First-principles data

1. InCmSe₂ (space group #166): r²SCAN+rVV10 largest sphere-integrated spin magnetisation 6.75 μB
2. Na2AgTcF8 (space group Cmmm): DFT-r2SCAN largest sphere-integrated spin magnetisation 1.66 μB